DFT results

Q: What does DFT (PBEsol) give for NiCuSn4 [P4/mmm]?
A: The unit-cell volume is 124.6 Å³ and the number of formula units Z is 1.

Task: estimate the DFT (r2SCAN) result for Lu2TlPb2 [I4/mmm].
Answer: unit-cell volume 276.6 Å³ and number of formula units Z 2

Task: estimate the PBE+D3 result for Cd5Hg3S7Se [R3m].
Answer: unit-cell volume (hexagonal axes) 1249 Å³ and number of atoms in the cell 48

Task: estimate the PET-MAD-S 1.6 (machine-learned potential) result for Rb3NbCO8 [Cm].
Answer: unit-cell volume (Z = 2) 451.1 Å³ and volume per atom 17.35 Å³

Task: estimate the WC result for NaCd [Pmmn].
Answer: unit-cell volume 95.41 Å³, number of formula units Z 2 and volume per atom 23.85 Å³

Q: What does DFT (r2SCAN) give for Ni13In9 [C2/m]?
A: The unit-cell volume (Z = 2) is 637.6 Å³.

Task: estimate the DFT (r2SCAN) result for CaCu2Ga [Pnma].
Answer: unit-cell volume 280.8 Å³, number of formula units Z 4 and volume per atom 17.55 Å³

Task: estimate the DFT (r2SCAN) result for ZrGaAl2 [I4/mmm].
Answer: unit-cell volume 139.4 Å³ and number of atoms in the cell 8

Q: What does DFT (PBE) give for rhombohedral antimony [R-3m]?
A: The unit-cell volume (hexagonal axes) is 194.8 Å³ and the number of atoms in the cell is 6.

Task: estimate the DFT (r2SCAN) result for V2Os [P-3m1].
Answer: unit-cell volume 80.04 Å³ and number of atoms in the cell 6

Q: What does DFT (r2SCAN) give for BaNbNO2 [P4mm]?
A: The unit-cell volume (5 atoms) is 73.29 Å³.

Q: What does DFT (r2SCAN) give for ScMgGa [Cmcm]?
A: The unit-cell volume is 256.7 Å³ and the number of atoms in the cell is 12.

Task: estimate the PBEsol+D3 result for RbK4CuSb2 [R-3m].
Answer: unit-cell volume (hexagonal axes, 24 atoms) 827.6 Å³

Task: estimate the vdW-DF-C09 result for Nb2ReS6 [Cm].
Answer: unit-cell volume (18 atoms) 318.5 Å³ and volume per atom 17.70 Å³

Q: What does DFT (r2SCAN) give for Zr8Nb7InC16 [P-1]?
A: The unit-cell volume (32 atoms) is 391.4 Å³.

Task: estimate the GFN1-xTB (tight binding) result for Sn5Ge2Si3 [R3m].
Answer: unit-cell volume (hexagonal axes) 827.5 Å³, number of formula units Z 3 and volume per atom 27.58 Å³

Q: What does r²SCAN+rVV10 give for Ca35AuN12Te18 [P1]?
A: The unit-cell volume (Z = 1) is 1618 Å³.

Q: What does rev-vdW-DF2 give for cubic perovskite potassium niobium oxide?
A: The unit-cell volume is 65.02 Å³ and the number of atoms in the cell is 5.

Task: estimate the DFT (PBEsol) result for Ta3VO10 [Pm].
Answer: unit-cell volume 186.9 Å³ and number of formula units Z 1

Task: estimate the DFT (LDA) result for Cd2HgS2Se [Cm].
Answer: unit-cell volume (Z = 2) 301.3 Å³

Q: What does MACE-MPA-0 (machine-learned potential) give for IrPt [P-3m1]?
A: The unit-cell volume (8 atoms) is 120.7 Å³.

Task: estimate the hybrid DFT (HSE06) result for Lu5Si3 [P63/mcm].
Answer: unit-cell volume 362.4 Å³ and number of formula units Z 2

Task: estimate the hybrid DFT (HSE06) result for Cs2SrCdSb2 [P-4m2].
Answer: unit-cell volume (Z = 1) 252.1 Å³

Task: estimate the DFT (PBEsol) result for BaSrCaRuO6 [F-43m] (remark: not the ground state).
Answer: unit-cell volume (40 atoms) 556.9 Å³ and volume per atom 13.92 Å³